monoclinic Na3Tl3AgCl8 (C2/m); r²SCAN+rVV10; volume 27.3 Å³ per atom
cubic CeFe4As12 (Im-3); DFT (r2SCAN); volume 16.6 Å³ per atom